DFT results

Cd₂Zn₃STe₄ in R3m, #160
functional: HISS
unit cell volume (hexagonal axes, 30 atoms): 870.9 Å³

HgZn4STe4 in R3m
functional: Stillinger-Weber (force field)
unit cell volume (hexagonal axes): 820.1 Å³
number of atoms in the cell: 30
volume per atom: 27.34 Å³

Co3GaSnS2 in R-3m
functional: DFT-PBE
unit cell volume (hexagonal axes): 312.7 Å³
number of formula units Z: 3
volume per atom: 14.89 Å³

Li₂TaAsO₆ in R3, #146
functional: PET-OMat-S (machine-learned potential)
unit cell volume (hexagonal axes, 30 atoms): 295.4 Å³

FeTa₂S₆ in Cm, #8
functional: HSE06+D3
unit cell volume: 331.4 Å³
number of formula units Z: 2

NaSrNi₂Ti₈N₁₂ in C2/m, #12
functional: DFT-r2SCAN
unit cell volume (48 atoms): 522.7 Å³

BeSi4O9 in C2
functional: DFT-r2SCAN
unit cell volume (56 atoms): 661.4 Å³

LiBaH₃ in Pm3̄m, #221
functional: DFT-r2SCAN
unit cell volume: 63.95 Å³
number of atoms in the cell: 5
volume per atom: 12.79 Å³

Zr4Cu6AlGa in Fmm2
functional: DFT-PBEsol
unit cell volume: 731.7 Å³
number of formula units Z: 4

Nb₃Cu₂ in I4/mmm, #139
functional: r2SCAN+rVV10
unit cell volume (10 atoms): 155.0 Å³

KSnFI₂ in P2₁/m, #11
functional: vdW-DF2
unit cell volume (10 atoms): 358.8 Å³

TaNi2Be in Fm-3m
functional: DFT-r2SCAN
unit cell volume (Z = 4): 190.2 Å³